Cu₃YBa₂O₈ [P4/mmm], neutral oxygen vacancy (V_O) (site 3 of 3), 28-atom cell, chemical potentials of the pure elements / MACE-MPA-0 (machine-learned potential) / energy of formation: -0.13 eV
OsCrO₆ [P4/mbm] / GGA-PBEsol / formation energy per atom: -1.22 eV per atom
Ti₂HfN₃ [Immm] / PBEsol with the coupling to phonons / linear specific heat coefficient: 9.07 mJ/(mol K²)
UN [R3̄m] / GGA-PBEsol / energy to promote an f electron to empty band states (Hubbard-I limit): 3.4 eV